{"compound": "(100) BeMgO₂ surface", "space_group": "Pna2₁", "system": "top layer MgO, then Be, from the bulk band edges", "method": "HSE06", "E_vac − E_VBM [eV]": 6.81}
{"compound": "(100) C₉H₇AgBF₄N₇ surface", "space_group": "P2₁/m", "system": "top layer 2 H, then 2 H, 2 C (out of C₄N₂), 2 C, 2 C, 3 N, 2 H, C₂N₂ (out of C₄N₂), F and F, from the bulk band edges", "method": "r²SCAN+rVV10", "E_vac − E_VBM [eV]": 4.63}
{"compound": "(11-20) Sn₂SrTe₃ surface", "space_group": "P-3m1", "system": "4.5 Å thick", "method": "HSE06", "E_vac − E_VBM [eV]": 5.05}
{"compound": "(010) Br₅Fr₄Rb surface", "space_group": "Immm", "system": "3.6 Å thick", "method": "r²SCAN", "E_vac − E_VBM [eV]": 5.72}
{"compound": "Cu2CdSiSe4", "space_group": "Pmn21", "system": "(120) surface, ending in CuSe over CdSe and Se, from the bulk band edges", "method": "r²SCAN", "E_vac − E_VBM [eV]": 4.85}
{"compound": "(10-2) C₄H₁₄F₂N₂O₁₀P₂U₂ surface", "space_group": "P-1", "system": "top layer OF, then 2 H, from the bulk band edges", "method": "r²SCAN+rVV10", "E_vac − E_VBM [eV]": 7.22}
{"compound": "(001) ordered In₀.₁₂₅Al₀.₈₇₅N surface", "space_group": "Cm", "system": "top layer InAlN₂, then Al₂N₂, from the bulk band edges", "method": "HSE06", "E_vac − E_VBM [eV]": 5.92}
{"compound": "(001) IrPTe surface", "space_group": "P2₁3", "system": "9.0 Å thick", "method": "PBEsol", "E_vac − E_VBM [eV]": 4.90}
{"compound": "(010) ClO₈Si₂Y₃ surface", "space_group": "Pnma", "system": "top layer a half-occupied layer of YCl, then O, from the bulk band edges", "method": "r²SCAN", "E_vac − E_VBM [eV]": 6.35}
{"compound": "(10-11) Ag₂S₂Sr surface", "space_group": "P-3m1", "system": "top layer Ag, then S, from the bulk band edges", "method": "r²SCAN", "E_vac − E_VBM [eV]": 4.70}
{"compound": "(110) Ba₅Ir₂O₁₀ surface", "space_group": "C222₁", "system": "top layer a half-occupied layer of Ba₄O₂, then O, from the bulk band edges", "method": "HSE06", "E_vac − E_VBM [eV]": 3.59}
{"compound": "TaNb3O6", "space_group": "R-3", "system": "(10-11) surface", "method": "r²SCAN", "E_vac − E_VBM [eV]": 4.46}
{"compound": "S₂Si", "system": "freestanding sheet, untwisted bilayer, S over a subsurface S site of the other layer", "method": "LDA", "E_vac − E_VBM [eV]": 6.58}
{"compound": "BiIn2S4", "space_group": "P4/nnc", "system": "(110) surface, ending in half a plane of Bi over S, from the bulk band edges", "method": "HSE06", "E_vac − E_VBM [eV]": 5.75}
{"compound": "(100) Lu₂O₅Si surface", "space_group": "P2₁/c", "system": "top layer O, then LuO, from the bulk band edges", "method": "HSE06", "E_vac − E_VBM [eV]": 7.22}
{"compound": "(001) chalcopyrite GaSb₀.₅As₀.₅ surface", "system": "top layer a half-occupied layer of Ga, then SbAs, from the bulk band edges", "method": "r²SCAN+rVV10", "E_vac − E_VBM [eV]": 4.60}